1. 1T-LiTiS2 in P-3m1, (10-12) surface, ending in S over LiTi: r2SCAN local magnetic moment of the topmost Ti atoms 0.56 Bohr magnetons
2. Ca₂MnVO₆ in No. 11, (121̄) slab, 2 O termination above O: r²SCAN+U local magnetic moment of the topmost Mn atoms 3.08 Bohr magnetons
3. CuPt₂F₁₂ in No. 2, (016) slab, 2 F (out of CuPt₂F₁₂) termination above PtF₄ (out of CuPt₂F₁₂), CuPtF₈ (out of CuPt₂F₁₂), CuPt₂F₁₀ (out of CuPt₂F₁₂) and CuPt₂F₁₂: r²SCAN+rVV10 (remark: The work function lies outside the usual range, so it may be wrong) local magnetic moment of the topmost Cu atoms 0.82 Bohr magnetons
4. Co₄Pt₅ in No. 139, (110) slab, Co termination above 2 Pt: r2SCAN local magnetic moment of the topmost Co atoms 2.26 Bohr magnetons, local magnetic moment of the topmost Pt atoms 0.37 Bohr magnetons
5. triclinic perovskite bismuth nickelate, (112) slab, O termination above O and 2 O: r²SCAN+U local magnetic moment of the topmost Ni atoms 1.63 Bohr magnetons
6. Ce₃AlTiS₇ in No. 173, (101̄0) slab, S termination above S and Ce: r2SCAN local magnetic moment of the topmost Ce atoms 1.18 Bohr magnetons, local magnetic moment of the topmost Ti atoms 1.14 Bohr magnetons
7. InCr₂Se₄ in No. 227, (111) slab, half a layer of Cr termination above In: r2SCAN local magnetic moment of the topmost Cr atoms 3.50 Bohr magnetons
8. Ruddlesden-Popper bilayer calcium ruthenate, (100) slab, O termination above Ca: r2SCAN local magnetic moment of the topmost Ru atoms 1.12 Bohr magnetons